Computed values

With PBE, we obtain for cubic TaC a unit cell volume of 88.74 Å³ and a number of atoms in the cell of 8. With r2SCAN, we obtain for LiMgTlO3 (space group Imm2) a unit cell volume (12 atoms) of 133.4 Å³ and a volume per atom of 11.12 Å³. Calculations on RuTa3S6 (space group P6322) with r2SCAN yield a unit cell volume (Z = 2) of 342.8 Å³. With PBE, we obtain for Li (space group Fm-3m) a unit cell volume of 80.86 Å³ and a number of atoms in the cell of 4. With r2SCAN+rVV10, we obtain for orthorhombic Au2 Cs2 Te4 Zr1 (space group C222) a unit cell volume of 628.9 Å³ and a number of atoms in the cell of 18. With r2SCAN, we obtain for SrCu2O2 (space group I41/amd) a unit cell volume of 291.9 Å³ and a number of formula units Z of 4. Calculations on TiCu2 (space group Cmcm) with HSE06 (remark: doubtful) yield a unit cell volume (12 atoms) of 163.5 Å³. With BLYP, we obtain for BaMn2Sb2 (space group I4/mmm) a unit cell volume of 291.6 Å³ and a number of formula units Z of 2. With PBEsol, we obtain for tetragonal Ba1 Fe2 O6 Pb1 (space group P4/mmm) a unit cell volume (10 atoms) of 114.9 Å³. With r2SCAN+rVV10, we obtain for rhombohedral Ba2 In2 Mn1 O6 (space group R3̄m) a unit cell volume (hexagonal axes) of 544.8 Å³ and a number of atoms in the cell of 33. With MACE-MPA-0 (machine-learned potential), we obtain for monoclinic Co2 Ga1 Os2 (space group Cm) a unit cell volume of 127.3 Å³ and a number of formula units Z of 2. Calculations on Ru2Ir2Co (space group R3m) with MACE-MPA-0 (machine-learned potential) yield a unit cell volume (hexagonal axes) of 205.1 Å³, a number of formula units Z of 3 and a volume per atom of 13.68 Å³.